Computed values

| crystal | space group | system | method | median phonon mean free path for heat conduction [nm] | median group velocity v_g of the heat carriers [km/s] | κ-weighted median phonon relaxation time [ps] |
|---|---|---|---|---|---|---|
| Sm2SiO4Te | Pbcm | absolute temperature 600 K | r2SCAN meta-GGA | 6.1 | 2.0 | 3.3 |
| NiNaIO6 | P312 | absolute temperature 300 K | r2SCAN meta-GGA | 39 | 3.5 | 12 |
| TaInBa4O8 | Cmmm | absolute temperature 600 K | r2SCAN meta-GGA | 9.3 | 2.5 | 3.7 |
| 1T-PtS2 | P-3m1 | absolute temperature 600 K | r2SCAN+rVV10 | 89 | 3.1 | 21 |